Task: estimate the PBE result for La3Ni (space group Pnma).
Answer: volume of the unit cell 485.9 Å³ and number of atoms in the cell 16

Q: What does PBEsol give for LaRuAsO (space group No. 129)?
A: The volume of the unit cell is 141.0 Å³, the number of atoms in the cell is 8 and the volume per atom is 17.63 Å³.

Task: estimate the SevenNet-l3i5 (machine-learned potential) result for NdGa2Sb (space group No. 123).
Answer: volume of the unit cell (Z = 1) 95.28 Å³

Q: What does PBEsol+U give for GdIr (space group P63/mmc)?
A: The volume of the unit cell (Z = 2) is 91.23 Å³.

Task: estimate the PBEsol result for InAl3Sb4 (space group No. 25).
Answer: volume of the unit cell 231.2 Å³ and number of formula units Z 1

Q: What does PBEsol give for Co2CuAl4 (space group No. 139)?
A: The volume of the unit cell (14 atoms) is 186.5 Å³.

Q: What does SevenNet-l3i5 (machine-learned potential) give for Sc4O3SeS2 (space group No. 5)?
A: The volume of the unit cell (20 atoms) is 330.9 Å³.

Q: What does PBEsol give for 3R-silver indium oxide?
A: The volume of the unit cell (hexagonal axes, 12 atoms) is 175.6 Å³.